| Compound | Symmetry | System | Theory | Remark | Result |
|---|---|---|---|---|---|
| Mg3Cd2Zn3Se8 | Pm | Al substituting for Zn (site 2 of 3), 1 in 6 | DFT-r2SCAN | - | a 7.257 Å; unit-cell parameter b 4.196 Å; c lattice constant 13.81 Å; average of the 4 shortest interatomic distances from the doping site 2.483 Å; lattice volume change on a per-atom basis 1.404 % |
| Ag2CO3 | P21/m | - | r2SCAN + spin-orbit coupling | The undoped crystal's own electrons and holes change the coefficient by 10 μV/K or more up to 10¹⁸ per cm³ at 600 K and up to 10¹⁹ at 900 K, and the second set's often at heavier doping and lower temperature too. Those values hang on the gap, and on giving electrons and holes the same relaxation time. r2SCAN usually makes a gap too narrow. HSE06 gives these bands a gap of 1.87 eV | intrinsic σ/τ along the most conductive axis at 600 K 0.0059 ×10¹⁸ per Ω m s; intrinsic σ/τ along the most conductive axis at 900 K 0.14 ×10¹⁸ per Ω m s; undoped electrical conductivity over relaxation time along the second principal axis at 600 K 0.0036 ×10¹⁸ per Ω m s; undoped electrical conductivity over relaxation time along the second principal axis at 900 K 0.088 ×10¹⁸ per Ω m s |
| cubic CoFeScTi | #216 | - | DFT-r2SCAN | - | spectral position of the reflectivity minimum 610 nm; reflectance at the dip 51 % |
| chalcopyrite Sb2SiZn | - | point defect H_i, growth conditions most conducive to defect formation | r2SCAN+rVV10 with HSE06 band edges | - | formation energy with the Fermi level at midgap 1.42 eV |
| FeVMoO7 | P-1 | - | r2SCANh | - | calculated E_g 3.28 eV |
| orthorhombic Au5In3 | #63 | - | DFT-r2SCAN | - | electron occupation of the 5d subshell per gold atom 9.7; occupied Au 5d band center relative to the Fermi level -4.60 eV; electron occupation of the 5s subshell per indium atom 1.4; occupied In 5s band center relative to the Fermi level -5.35 eV; electron occupation of the 5p subshell per indium atom 2.1; occupied In 5p band center relative to the Fermi level -3.89 eV |
| monoclinic Ba8FeNb6O24 | #12 | - | r2SCAN+U | - | electron occupation of the 5p subshell per barium atom 5.9; barium 5p band centre (filled states only, valence band top at zero) -11.98 eV; electron occupation of the 3d subshell per iron atom 6.1; iron 3d band centre (filled states only, valence band top at zero) -3.61 eV; electron occupation of the 4d subshell per niobium atom 2.6; niobium 4d band centre (filled states only, valence band top at zero) -4.90 eV |
| monoclinic Ca2InMnO5 | #4 | - | r2SCAN+U | - | formation energy from the elements -2.52 eV/atom |
| tetragonal AlMg3Pt4 | #123 | - | DFT-r2SCAN | - | mean Bader atomic volume of magnesium 5.2 Å^3; mean Bader atomic volume of platinum 25.4 Å^3; mean Bader atomic volume of aluminum 4.6 Å^3 |
| tetragonal FeIn2Se4 | #121 | - | r2SCAN+rVV10 | - | formation energy from the elements -0.58 eV/atom |
| monoclinic Mg4S2SeTe | #8 | - | PET-OMAD-S (machine-learned potential) | - | volume 20.2 Å³/atom |
| antifluorite Na2Se | Fm-3m | - | PBE0 | - | calculated lowest direct bandgap 3.63 eV |